First-principles data

- Gd$_5$As$_2$O$_{10}$Br [C2/m, monoclinic]: r²SCAN magnitude of C$_Q$(Br) 71.3 MHz, highest zero-field quadrupole resonance frequency of the Br nuclei 36.6 MHz
- LaCeO$_2$Te [I4mm, tetragonal]: r²SCAN magnitude of C$_Q$(O) 0.335 MHz, highest zero-field quadrupole resonance frequency of the O nuclei 0.091 MHz, V$_{zz}$(Te) -0.54 ×10²¹ V/m², quadrupole asymmetry parameter for tellurium 0.51
- SrScIn2 [P4/mmm]: r²SCAN magnitude of C$_Q$(Sr) 10.8 MHz, highest zero-field quadrupole resonance frequency of the Sr nuclei 1.80 MHz, V$_{zz}$(In) -13.7 ×10²¹ V/m², quadrupole asymmetry parameter for indium 0.32, magnitude of C$_Q$(In) 256 MHz, highest zero-field quadrupole resonance frequency of the In nuclei 42.3 MHz
- BaCu$_2$Zn$_5$ [Immm, orthorhombic]: r²SCAN magnitude of C$_Q$(Cu) 2.69 MHz, highest zero-field quadrupole resonance frequency of the Cu nuclei 1.52 MHz
- Zr$_2$Ti [Cmcm, orthorhombic]: r²SCAN magnitude of C$_Q$(Ti) 6.15 MHz, highest zero-field quadrupole resonance frequency of the Ti nuclei 1.32 MHz
- CsICl$_2$ [R$\bar{3}$m, rhombohedral]: r2SCAN+rVV10 magnitude of C$_Q$(I) 2994 MHz, highest zero-field quadrupole resonance frequency of the I nuclei 898 MHz, V$_{zz}$(Cl) 21.0 ×10²¹ V/m², quadrupole asymmetry parameter for chlorine 0.00, magnitude of C$_Q$(Cl) 41.5 MHz, highest zero-field quadrupole resonance frequency of the Cl nuclei 20.8 MHz
- CaTiAs [P4/nmm, tetragonal]: r²SCAN magnitude of C$_Q$(Ti) 14.1 MHz, highest zero-field quadrupole resonance frequency of the Ti nuclei 2.99 MHz, V$_{zz}$(As) 3.96 ×10²¹ V/m², quadrupole asymmetry parameter for arsenic 0.13, magnitude of C$_Q$(As) 29.8 MHz, highest zero-field quadrupole resonance frequency of the As nuclei 14.9 MHz
- Ru(NH$_3$)$_2$(NO)Cl$_3$ [P2$_1$/c, monoclinic]: r2SCAN+rVV10 magnitude of C$_Q$(O) 5.01 MHz, highest zero-field quadrupole resonance frequency of the O nuclei 1.50 MHz
- Ba2Pd3In6 [P-62m]: r²SCAN magnitude of C$_Q$(Pd) 108 MHz, highest zero-field quadrupole resonance frequency of the Pd nuclei 32.5 MHz
- BaHfZn$_4$ [P6/mmm, hexagonal]: r²SCAN magnitude of C$_Q$(Hf) 117 MHz, highest zero-field quadrupole resonance frequency of the Hf nuclei 25.1 MHz, V$_{zz}$(Zn) 5.92 ×10²¹ V/m², quadrupole asymmetry parameter for zinc 0.00, magnitude of C$_Q$(Zn) 17.5 MHz, highest zero-field quadrupole resonance frequency of the Zn nuclei 5.24 MHz
- SrMgN [Cmcm, orthorhombic]: r2SCAN+rVV10 magnitude of C$_Q$(Mg) 8.74 MHz, highest zero-field quadrupole resonance frequency of the Mg nuclei 2.38 MHz, V$_{zz}$(N) 2.25 ×10²¹ V/m², quadrupole asymmetry parameter for nitrogen 0.49, magnitude of C$_Q$(N) 1.11 MHz, highest zero-field quadrupole resonance frequency of the N nuclei 0.971 MHz
- MgRuGe [I4mm, tetragonal]: r²SCAN magnitude of C$_Q$(Ru) 44.6 MHz, highest zero-field quadrupole resonance frequency of the Ru nuclei 13.4 MHz, V$_{zz}$(Ge) -1.34 ×10²¹ V/m², quadrupole asymmetry parameter for germanium 0.00, magnitude of C$_Q$(Ge) 6.35 MHz, highest zero-field quadrupole resonance frequency of the Ge nuclei 1.06 MHz